Calculated properties

| Compound | Space group | Functional | Result | expt. |
|---|---|---|---|---|
| tetragonal PdCu12Au3 | P4/mmm | DFT (r2SCAN) | modulus of elasticity in shear 57.6 GPa; modulus of elasticity 155 GPa; Poisson ratio 0.34; mass density 11.8 g/cm^3; bulk modulus B 164 GPa; elastic anisotropy index Aᵁ 1.1 | - |
| YScRh2Te2 | P-4m2 | r²SCAN+rVV10 | modulus of elasticity in shear 52 GPa; modulus of elasticity 136 GPa | - |
| cubic PMW | - | DFT (r2SCAN) | modulus of elasticity in shear 71.9 GPa; modulus of elasticity 185 GPa; Poisson ratio 0.29; mass density 9.42 g/cm^3; bulk modulus B 147 GPa; elastic anisotropy index Aᵁ 0.01 | Pb2MgWO6 (C2221): density = 9190 kg/m³ |
| Al2GeSe | I-42d | DFT (r2SCAN) | modulus of elasticity in shear 36 GPa; modulus of elasticity 90 GPa | - |